First-principles data

Formula & Symmetry & Functional & Volume of the unit cell (30 atoms) [Å³] \\
\hline
Al3Ga3S6TeSe2 & Cm & PET-OMAD-S (machine-learned potential) & 687.1 \\